Computed values

| Formula | Symmetry | Method | r2SCAN mean spin splitting at EF [meV] |
|---|---|---|---|
| NiBiTe | Pmn2₁ | r²SCAN with spin-orbit coupling | 88 |